## GeBrCl (R3m)
r2SCAN meta-GGA results
ρ$_{calc}$: 3.61 g/cm3
E$_{hull}$ (compound itself excluded from the hull): 75 meV per atom
cohesive energy: 2.85 eV/atom